When Ra$_6$Zr$_2$Ti$_3$SnO$_{18}$ [P$\bar{3}$m1] (start: r²SCAN, carriers: holes) is calculated with G₀W₀@r2SCAN, with spin-orbit coupling where it matters, averaged at 300 K, over all directions, the average effective mass of holes in one-shot GW is 1.05 m0.